DFT results

Q: What does r2SCAN+U give for AgFeF5 (space group C2/c)?
A: The energy above hull is 19 meV/atom and the density is 4.33 g/cm³.